First-principles data

Q: What does r²SCAN give for non-crystalline Al-Ca-Si-O (cation ratio Al:Ca:Si = 52:35:13) (remark: a learned potential made the glass)?
A: The static dielectric constant is 9.305.

Task: estimate the r²SCAN result for amorphous Ti38Zr28Y21Lu13 oxide (remark: a learned potential made the glass).
Answer: static dielectric constant 25.030

Q: What does r²SCAN give for amorphous Ti47Si31Nb22 oxide (remark: a learned potential made the glass)?
A: The static dielectric constant is 14.933.

Q: What does r²SCAN give for non-crystalline germanium-tellurium-selenium-sulfur (40 at.% Ge, 12 at.% Te, 19 at.% Se and 29 at.% S) (remark: a learned potential made the glass)?
A: The static dielectric constant is 13.366.

Q: What does r²SCAN give for non-crystalline Ge-Ba-O (cation ratio Ge:Ba = 57:43) (remark: a learned potential made the glass)?
A: The static dielectric constant is 11.386.

Task: estimate the r²SCAN result for non-crystalline In-Ga-Zn-Zr-O (cation ratio In:Ga:Zn:Zr = 58:26:11:5) (remark: a learned potential made the glass).
Answer: static dielectric constant 15.049

Task: estimate the r²SCAN result for non-crystalline germanium-tellurium-selenium (48 at.% Ge, 25 at.% Te and 27 at.% Se) (remark: a learned potential made the glass).
Answer: static dielectric constant 26.849

Task: estimate the r²SCAN result for non-crystalline Hf₁₄.₆Zr₁₄.₆Y₇.₃O₅₁.₄N₁₂.₁ (remark: a learned potential made the glass).
Answer: static dielectric constant 23.621

Task: estimate the r²SCAN result for non-crystalline Al₃₃Ca₁₃.₅O₃₄.₈N₁₈.₇ (remark: a learned potential made the glass).
Answer: static dielectric constant 10.648

Task: estimate the r²SCAN result for non-crystalline Al-doped SiO₂ (18 cation % Al) (remark: a learned potential made the glass).
Answer: static dielectric constant 4.142

Task: estimate the r²SCAN result for non-crystalline gallium-germanium-arsenic-selenium (12 at.% Ga, 11 at.% Ge, 28 at.% As and 49 at.% Se) (remark: a learned potential made the glass).
Answer: static dielectric constant 13.198

Q: What does r²SCAN give for non-crystalline La-Hf-Al-O (cation ratio La:Hf:Al = 40:33:27) (remark: a learned potential made the glass)?
A: The static dielectric constant is 19.153.

Q: What does r²SCAN give for non-crystalline (Ti₀.₆₉Ge₀.₂₁Hf₀.₁)O₂ (remark: a learned potential made the glass)?
A: The static dielectric constant is 20.689.

Task: estimate the r²SCAN result for non-crystalline arsenic-selenium (18 at.% As and 82 at.% Se) (remark: a learned potential made the glass).
Answer: static dielectric constant 9.629

Q: What does r²SCAN give for non-crystalline ITZO (Sn:Zn:In = 35:35:30) (remark: a learned potential made the glass)?
A: The static dielectric constant is 14.730.

Task: estimate the r²SCAN result for non-crystalline Ti-Hf-La-O (cation ratio Ti:Hf:La = 44:31:25) (remark: a learned potential made the glass).
Answer: static dielectric constant 24.7

Task: estimate the r²SCAN result for non-crystalline Hf₂₀.₆La₁₄.₉Zr₄.₈O₃₂.₂N₂₇.₄ (remark: a learned potential made the glass).
Answer: static dielectric constant 24.541

Task: estimate the r²SCAN result for non-crystalline B-doped SiO₂ (14 cation % B) (remark: a learned potential made the glass).
Answer: static dielectric constant 3.673

Q: What does r²SCAN give for amorphous Al88Nb7Ti5 oxide (remark: a learned potential made the glass)?
A: The static dielectric constant is 9.686.

Task: estimate the r²SCAN result for non-crystalline Si₂₈.₉Mg₁₃.₆O₂₉.₉N₂₇.₆ (remark: a learned potential made the glass).
Answer: static dielectric constant 8.572

Task: estimate the r²SCAN result for amorphous Nb68Al32 oxide (remark: a learned potential made the glass).
Answer: static dielectric constant 16.241

Task: estimate the r²SCAN result for amorphous Si66B34 oxynitride with 59% N (remark: a learned potential made the glass).
Answer: static dielectric constant 6.28

Q: What does r²SCAN give for non-crystalline Si-Ca-B-O (cation ratio Si:Ca:B = 62:23:15) (remark: a learned potential made the glass)?
A: The static dielectric constant is 5.916.

Q: What does r²SCAN give for non-crystalline Zn-Ga-Zr-O (cation ratio Zn:Ga:Zr = 55:28:17) (remark: a learned potential made the glass)?
A: The static dielectric constant is 14.316.

Task: estimate the r²SCAN result for amorphous La64Ti24Hf6Zr6 oxide (remark: a learned potential made the glass).
Answer: static dielectric constant 25.5

Q: What does r²SCAN give for non-crystalline In-Sn-Al-Ga-O (cation ratio In:Sn:Al:Ga = 44:28:21:7) (remark: a learned potential made the glass)?
A: The static dielectric constant is 14.046.

Q: What does r²SCAN give for amorphous Ti52Ba25Zr15Si8 oxide (remark: a learned potential made the glass)?
A: The static dielectric constant is 18.9.

Task: estimate the r²SCAN result for non-crystalline Si-Y-O (cation ratio Si:Y = 71:29) (remark: a learned potential made the glass).
Answer: static dielectric constant 7.39

Q: What does r²SCAN give for non-crystalline gallium-germanium-arsenic-selenium (26 at.% Ga, 38 at.% Ge, 5 at.% As and 31 at.% Se) (remark: a learned potential made the glass)?
A: The static dielectric constant is 19.1.

Q: What does r²SCAN+rVV10 give for non-crystalline germanium-tellurium-selenium (6 at.% Ge, 34 at.% Te and 60 at.% Se) (remark: a learned potential made the glass)?
A: The static dielectric constant is 17.9.

Q: What does r²SCAN give for non-crystalline Zr-Al-Hf-O (cation ratio Zr:Al:Hf = 40:34:26) (remark: a learned potential made the glass)?
A: The static dielectric constant is 17.568.

Q: What does r²SCAN give for non-crystalline Si₀.₇₁₁C₀.₂₁₁N₀.₀₇₈:H (10 at.% H, density 2.044 g/cm³) (remark: a learned potential made the glass)?
A: The static dielectric constant is 12.699.